Simulation summary

With mBJ, we obtain for K6OSeS (P3m1, #156) ((1+1) SL) (remark: doubtful) a hole mass (harmonic mean over directions) of 5.186 m_e. With DFT-PBEsol, we obtain for SrCaS2O8 (R-3) a hole mass (harmonic mean over directions) of 2.732 m_e. With WC, we obtain for AuSb3O6 (P2/m, #10) (5 GPa) (remark: doubtful) a hole mass (harmonic mean over directions) of 2.656 m_e. Calculations on Ba2AuO2I (R-3m, #166) with revTPSS (remark: doubtful) yield a hole mass (harmonic mean over directions) of 4.383 m_e. Calculations on scandium(III) selenide (Pnma, #62) with TASK yield a hole mass (harmonic mean over directions) of 0.549 m_e. With mBEEF, we obtain for B5PAs2Sb2 (Imm2) a hole mass (harmonic mean over directions) of 0.241 m_e. Calculations on a 2D slab of WMoS3Se (uniaxially strained in-plane by +1%, normal to a shortest lattice vector) with DFT-r2SCAN yield a hole mass (harmonic mean over directions) of 2.540 m_e, an energy relative to the unstrained cell of 1.211 meV/atom and a uniaxial stress, positive in tension of 1.293 N/m. Calculations on CaMgSi2P4 (I-4, #82) with DFT-PBEsol yield a hole mass (harmonic mean over directions) of 0.509 m_e. With DFT-PBEsol, we obtain for BaMgMnO4 (I4mm) (remark: doubtful: it relaxed to a cell whose proportions differ from the given one's by over 8%) a hole mass (harmonic mean over directions) of 1.846 m_e and a largest spin moment on one atom of 2.553 μB. With GLLB-SC, we obtain for Zn3SeTe2 (C222, #21) (ε_biax = -0.75% in the (001) plane) a hole mass (harmonic mean over directions) of 0.337 m_e. Calculations on CB4Cl6O (R3m) (+4.5% shear strain between [0001] and [11-20]) with r2SCAN+D3(BJ) (remark: doubtful: the result may have an error that comes from the set-up or the analysis) yield a hole mass (harmonic mean over directions) of 3.860 m_e. With r2SCAN+SOC, we obtain for Rb2SnH6 (P-3m1, #164) a hole mass (harmonic mean over directions) of 0.929 m_e. With DFT-r2SCAN, we obtain for Pd3PtAg2S6 (P-3m1, #164) (remark: doubtful) a hole mass (harmonic mean over directions) of 0.848 m_e. Calculations on MgAs4O8 (P-1, #2) with r2SCAN+D3(BJ) (remark: doubtful: it relaxed to a cell whose proportions differ from the given one's by over 8%) yield a hole mass (harmonic mean over directions) of 1.536 m_e. With DFT-r2SCAN, we obtain for 21R-silicon carbide (8 GPa) a hole mass (harmonic mean over directions) of 0.619 m_e. As measured, SiC (6H, P63mc) at ambient pressure has a hole mass of 1 m_e (single overall value). With DFT-r2SCAN, we obtain for LiSr4Ta3O12 (Im-3m, #229) (remark: doubtful) a hole mass (harmonic mean over directions) of 1.665 m_e.